First-principles data

SnZn3Se3Te in P3m1 by r2SCAN+rVV10 -> ΔHf -0.6 eV/atom